formula & space group & method & result \\
\hline
orthorhombic CaBiTaO₅ & Pbca & HSE & volume of the conventional unit cell (Z = 8) 921.6 Å³; volume per atom 14.40 Å³ \\
cubic TaGe & F4̄3m & GGA-PBEsol & volume of the conventional unit cell 194.3 Å³; number of atoms in the cell 8 \\
rhombohedral PbSiGe₂ & R3m & PET-MAD-S 1.6 (machine-learned potential) & volume of the conventional unit cell (hexagonal axes) 317.3 Å³; number of formula units Z 3 \\
monoclinic Al₄N₃P & Cm & r2SCAN+D3(BJ) & volume of the conventional unit cell (16 atoms) 199.3 Å³; volume per atom 12.46 Å³ \\
trigonal Mg₆Rh₂Au & P3̄m1 & r²SCAN & volume of the conventional unit cell 153.8 Å³; number of formula units Z 1 \\
hcp zinc & - & r²SCAN & volume of the conventional unit cell 28.83 Å³; number of atoms in the cell 2 \\
monoclinic KLi₂(OH)₃ & P2₁/m & r2SCAN+rVV10 & volume of the conventional unit cell (18 atoms) 165.4 Å³ \\
SrCu2O3 & Cmmm & r²SCAN & volume of the conventional unit cell (12 atoms) 158.4 Å³ \\
tetragonal Cu₂Ge & P4/nmm & PET-OMAD-S (machine-learned potential) & volume of the conventional unit cell 80.09 Å³; number of atoms in the cell 6 \\
orthorhombic SrRhO₃ & Imma & GGA-PBEsol & volume of the conventional unit cell 239.7 Å³; number of atoms in the cell 20; volume per atom 11.99 Å³ \\
orthorhombic Ba₃Ca & Cmmm & DFT-LDA & volume of the conventional unit cell 393.5 Å³; number of formula units Z 2; volume per atom 49.18 Å³ \\
cubic Fe (iron) & Fm3̄m & PET-OMat-S (machine-learned potential) & volume of the conventional unit cell (4 atoms) 41.30 Å³ \\
triclinic ZnCd₅S₄Te₂ & P1 & GGA-PBEsol & volume of the conventional unit cell 317.4 Å³; number of atoms in the cell 12 \\
rhombohedral PbMg₂I₆ & R3m & MACE-MPA-0+D3(BJ) (machine-learned potential) & volume of the conventional unit cell (hexagonal axes) 973.6 Å³; number of atoms in the cell 27; volume per atom 36.06 Å³ \\
orthorhombic SrCaSi & Pnma & r2SCAN+rVV10 & volume of the conventional unit cell (Z = 4) 359.3 Å³ \\
orthorhombic ZnBeS₂ & Pmn2₁ & r2SCAN+rVV10 & volume of the conventional unit cell (Z = 2) 133.5 Å³ \\
NbMoO5 & Amm2 & GGA-PBE & volume of the conventional unit cell (Z = 2) 193.5 Å³ \\
trigonal CdHg₃Zn₄Se₈ & P3m1 & r2SCAN+rVV10 & volume of the conventional unit cell 408.1 Å³; number of formula units Z 1 \\
cubic MgNbIrZn & F4̄3m & r²SCAN & volume of the conventional unit cell 249.8 Å³; number of atoms in the cell 16; volume per atom 15.62 Å³ \\
orthorhombic CdBe₃S₃Se & Amm2 & r²SCAN & volume of the conventional unit cell 285.3 Å³; number of formula units Z 2 \\
orthorhombic BaCdCu₂O₄ & Cmmm & HSE & volume of the conventional unit cell 258.2 Å³; number of formula units Z 2 \\
Li2PbI4 & I4/mmm & r2SCAN+rVV10 & volume of the conventional unit cell 477.8 Å³; number of atoms in the cell 14 \\
orthorhombic Fe₃Al (triiron aluminide) & Cmcm & PET-OMat-S (machine-learned potential) & volume of the conventional unit cell 193.8 Å³; number of atoms in the cell 16 \\
orthorhombic NiSi (nickel monosilicide) & Pmmn & GGA-PBEsol & volume of the conventional unit cell (4 atoms) 45.25 Å³ \\